r²SCAN+U run on Sr2CoMoO6 [C2/m] finished: ΘCW = -51 K
r²SCAN+U run on CsTl2NpI8 [P-1] finished: plasma frequency = 1.91 eV, Fermi-surface rms average of vF = 11.6 ×10⁵ m/s, product of resistivity and mean free path = 155 ×10⁻¹⁶ Ω m², ωp,min = 0.03 eV, plasma frequency along the direction where it is highest = 3.31 eV, figure of merit ρλ along the optimal transport axis = 51.9 ×10⁻¹⁶ Ω m²
r2SCAN meta-GGA run on Sc4AuGeC2 [P-6m2] (remark: metallic, and in good metals electrons carry most of the heat) finished: B/G ratio = 1.94, compressional wave velocity = 5.62 km/s, transverse acoustic velocity = 3.10 km/s, mean sound velocity vm = 3.46 km/s, Debye temperature TD = 403 K, minimum phonon thermal conductivity = 1.0 W m-1 K-1
r2SCAN meta-GGA run on NaLi2AsS4 [Pmn21] finished: hull distance = 11 meV per atom, atomization energy per atom = 3.31 eV atom⁻¹, volumetric mass density = 2.29 g/cc
r2SCAN meta-GGA run on Mg3In11 [Immm] finished: plasma frequency = 6.06 eV, Fermi-surface rms average of vF = 9.55 ×10⁵ m/s, product of resistivity and mean free path = 13.7 ×10⁻¹⁶ Ω m², ωp,min = 4.90 eV, plasma frequency along the direction where it is highest = 6.63 eV, figure of merit ρλ along the optimal transport axis = 11.8 ×10⁻¹⁶ Ω m²
HSE06 hybrid DFT run on C12H11ClO4S [P-1] finished: calculated E_gap = 4.31 eV
r²SCAN+rVV10 run on NH2TeF5 [P21] finished: hull distance = 207 meV per atom, atomization energy per atom = 3.36 eV atom⁻¹, volumetric mass density = 3.76 g/cc, formation enthalpy with spin-orbit coupling = -1.529 eV atom⁻¹
r²SCAN+rVV10 run on mercuric iodate (Hg(IO3)2) [Pca21] finished: maximum acousto-optic figure of merit M2 for longitudinal waves = 51.10 10⁻¹⁵ s³/kg, Brillouin figure (n⁷p²/ρv)_max = 1178.6 10⁻⁹ m² s/kg, pressure coefficient of the mean refractive index = 24.11 10⁻³ per GPa, maximum stress-optic coefficient = 30.93 per TPa
DFT-LDA run on bcc iron, uniaxial [111] strain of -2.4% finished: electronic DOS in a window of about ±0.2 eV centered on the Fermi energy = 0.984 states/eV per atom, average vF = 4.271 10⁵ m/s, electron spin polarization in an energy window around EF = 35.06 %, largest single-site spin moment (m_max) = 1.999 μ_B, E_MCA (positive: easy axis, negative: easy plane) = -0.015 meV per atom, MAE per unit volume (positive for easy-axis anisotropy) = -0.229 MJ/m³ [measured: unstrained Fe (Im-3m): ordered moment = 2.18 μB (for Fe, spin moment, 3d plus 4s, neutron diffraction); unstrained Fe (α, Im-3m): magnetic anisotropy constant = 0.048 MJ/m³]
r²SCAN+D3(BJ)-ATM run on gallium tantalate (GaTaO4) [F-43m] finished: atomic volume = 24.9 Å³/atom
r2SCAN meta-GGA run on NaPd3H2 [Cmmm] finished: ε″ (interband, 3 eV) = 8.5, ε″ (interband, 5 eV) = 3.6
r2SCAN meta-GGA run on La2CuS4 (001) surface [P21/c], S termination above S and La, from the bulk band edges finished: surface IP = 5.04 eV
DFT-LDA run on Zr5Nb3Pd2 [Amm2] finished: electronic DOS in a window of about ±0.4 eV centered on the Fermi energy = 1.149 states/eV per atom
DFT (PBEsol) run on Cr4PtGaS8 [F-43m] finished: frequency of the lowest Γ-point optical mode (negative values denote imaginary frequencies) = 84.46 1/cm
r²SCAN with spin–orbit coupling run on Al6C3N2 [R-3m], n-type carriers (remark: The undoped crystal's own electrons and holes change the coefficient by 10 μV/K or more up to 10²⁰ per cm³ at 300 K, up to 10²⁰ at 600 K and up to 10²⁰ at 900 K, and the second set's often at heavier doping and lower temperature too. Those values hang on the gap, and on giving electrons and holes the same relaxation time. r2SCAN can close a real gap. HSE06 gives these bands a gap of 0.40 eV) finished: S at carrier concentration 1e+18 cm⁻³ and T = 300 K = -92 μV K⁻¹, S at carrier concentration 1e+19 cm⁻³ and T = 300 K = -94 μV K⁻¹, S at carrier concentration 1e+20 cm⁻³ and T = 300 K = -103 μV K⁻¹, S at carrier concentration 1e+21 cm⁻³ and T = 300 K = -21 μV K⁻¹
r2SCAN meta-GGA run on LaPdAu3 [P21/m] finished: C_abs/V of a small sphere in water (400–700 nm) = 18 μm²/μm³, C_abs/V of a small sphere in water (700–1350 nm) = 6.5 μm²/μm³
HSE06 hybrid DFT run on melt-quenched amorphous Si40N40O20, Na at an interstitial site (Na_i) (remark: this method failed its lab check in oxides; a learned potential made the glass; the carrier often lies away from the defect) finished: site-to-site spread (1σ) of the (+1/0) transition level above the valence band maximum = 0.44 eV
HSE06@PBE run on tin disulfide (SnS2) [Fd-3m] finished: calculated E_gap = 2.02 eV [measured: SnS2 (CdI2 type, P-3m1): band gap = 2.22 eV (single crystal, 300 K, indirect, allowed transitions, optical absorption)]
r2SCAN meta-GGA run on MnPdCu14 [Amm2] finished: D(EF) = 0.28 per eV per atom
r²SCAN+rVV10 run on rhombohedral SrSn2As2(0001) deposited on cubic BaMoO3(111) finished: work of separation = 1.49 J/m², shortest interatomic distance across the interface = 2.50 Å, work function of SrSn2As2 minus that of BaMoO3 = -0.173 eV
r²SCAN+rVV10 shifted to the HSE06 gap run on 4H-tin diselenide finished: refractive index extrapolated to infinite wavelength = 3.06, high-frequency dielectric constant ε∞ = 9.39, refractive index at a wavelength of 589 nm = 3.73, long-wavelength Δn = 0.047, birefringence at a wavelength of 589 nm = 0.504, optical absorption edge at 1 μm⁻¹ (direct transitions only) = 1.78 eV [measured: SnSe2 (CdI2 type, P-3m1): size of the birefringence = 0.38 (single crystal, at 1000 nm); SnSe2 (P-3m1): refractive index = 2.88 (at 589 nm, least principal value), electronic permittivity = 10.7 (in the basal plane, infrared reflectivity)]
r²SCAN+rVV10 run on LaAuSe [P4/nmm] finished: La 5d electron count per atom (filled states) = 1.9, La 4f electron count per atom (filled states) = 0.2, DOS-weighted average of E − EF over occupied La 4f states = -2.76 eV, Au 5d electron count per atom (filled states) = 9.7, DOS-weighted average of E − EF over occupied Au 5d states = -4.24 eV, Se 4p electron count per atom (filled states) = 4.5
r²SCAN+rVV10 run on GeSb4S7 [P21/m], neutral S monovacancy (V_S), Wyckoff position 2e at (0.01, 0.25, 0.61), S-rich limit finished: ΔEf = 1.62 eV
DFT (PBEsol) run on BaAu2Bi2 [P21/m] finished: mean radius of the first coordination shell around the bismuth site = 2.898 Å